Q: What does DFT-r2SCAN give for Ag$_{2}$InGa$_{2}$ (space group P6$_{3}$/mmc, No. 194)?
A: The CIE L* is 92, the CIELAB a* is -2, the color parameter b* is -1 and the colour coordinate C* (CIELAB) is 2.

Q: What does DFT (LDA) give for Ir$_{2}$NiSn (space group P4/mmm, No. 123)?
A: The θ$_{D}$ from elastic constants is 360.4 K.

Task: estimate the DFT-r2SCAN result for Mn$_{3}$Au$_{11}$ (20$\bar{1}$) (space group C2/m, No. 12) (terminated by a half layer of Au, with a half layer of Au, a half layer of Au, Au, Au and Mn beneath).
Answer: outward shift δz of outer Au atoms with respect to mid-slab -0.21 Å

Q: What does DFT-PBEsol give for wurtsalt ZnZrN$_{2}$ (at 10 GPa)?
A: The frequency of the lowest Γ-point optical mode (negative values denote imaginary frequencies) is 109.9 cm-1.

Q: What does DFT-r2SCAN give for TiCo$_{4}$Ni$_{4}$ (space group I4/mmm, No. 139) (remark: doubtful)?
A: The magnetic moment is 0.9 μB per atom.

Task: estimate the DFT-r2SCAN result for BaAg$_{4}$Se$_{3}$ (space group Cmcm, No. 63).
Answer: B/G 5.92, longitudinal sound velocity v$_{L}$ 2.90 km s⁻¹, transverse sound velocity 1.08 km s⁻¹, mean sound velocity v$_{m}$ 1.22 km s⁻¹, Θ$_{D}$ 126 K and minimum lattice thermal conductivity 0.34 W/(m·K)

Q: What does DFT-r2SCAN give for V$_{2}$Mn$_{3}$Al (space group P$\bar{3}$m1, No. 164)?
A: The heat of formation is -0.3 eV atom⁻¹.

Task: estimate the r2SCAN+rVV10 result for NaAu(CN$_{3}$S$_{2}$)$_{2}$·3H$_{2}$O (010) (space group P$\bar{1}$, No. 2) (H-terminated, with H and O beneath, from the bulk band edges).
Answer: surface electron affinity 3.4 eV

Q: What does DFT-r2SCAN give for ScHf$_{3}$N$_{4}$ (210) (space group Pm$\bar{3}$m, No. 221) (Hf$_{2}$N$_{2}$-terminated, with ScHfN$_{2}$ beneath)?
A: The work function is 2.5 eV.

Q: What does DFT-r2SCAN give for PbGdF$_{5}$ (space group C2/c, No. 15)?
A: The m$_{e}$* is 0.91 m0.

Q: What does r2SCAN+rVV10 give for La$_{4}$SnBi$_{2}$Se (space group P2/m, No. 10)?
A: The theoretical electronic band gap is 0.0 eV.

Q: What does DFT-r2SCAN give for La$_{2}$IrO$_{5}$ (space group I4/m, No. 87)?
A: The pressure coefficient of the band gap dE_g/dP is -14.5 meV/GPa, the theoretical bandgap volume deformation potential α$_{V}$ is 1.91 eV, the theoretical hydrostatic deformation potential of the lowest direct gap (dE/d ln V) is 1.28 eV, the logarithmic volume derivative of the magnetic moment is 0.77 and the bulk modulus under hydrostatic loading is 132 GPa.